Computed values

Crystal	Space group	Theory	Result
C14H13NO2	P-1	r2SCAN+rVV10	electron mass parallel to the a-axis 1.5 mₑ; m_e* at 17° from the (010) plane normal 18 mₑ; electron effective mass at 18° from the c axis 44 mₑ
Ag2NbO6P	C2/m	r²SCAN	energy offset between the first and second valence bands 0.01 eV